First-principles data

With r²SCAN, we obtain for trigonal IrInBiO₆ (space group P3̄1c) a largest magnetic moment from the spin density integrated over an atomic sphere of 1.01 μB.
Calculations on monoclinic PuPdHg₂O₆ (space group C2/m) with r²SCAN yield a largest magnetic moment from the spin density integrated over an atomic sphere of 2.00 μB.
With r²SCAN, we obtain for hexagonal GaCoMn₄N₂ (space group P6̄m2) a largest magnetic moment from the spin density integrated over an atomic sphere of 3.02 μB.
With r²SCAN, we obtain for orthorhombic Fe₃N₂ (space group Pbcm) a largest magnetic moment from the spin density integrated over an atomic sphere of 2.94 μB and an E(best non-AM order) − E(best AM order) of -112 meV per magnetic atom.
With r2SCAN+rVV10, we obtain for tetragonal OsK₂Cl₄F₂ (space group I4/mmm) a largest magnetic moment from the spin density integrated over an atomic sphere of 0.94 μB.
With r²SCAN, we obtain for hexagonal VZr₆Sb₂ (space group P6̄2m) a largest magnetic moment from the spin density integrated over an atomic sphere of 1.31 μB.
With r²SCAN, we obtain for tetragonal ZnCoY₂ (space group P4/mmm) a largest magnetic moment from the spin density integrated over an atomic sphere of 1.52 μB.
Calculations on V3NiIr2Ga2Al (space group Amm2) with r²SCAN yield a largest magnetic moment from the spin density integrated over an atomic sphere of 0.87 μB.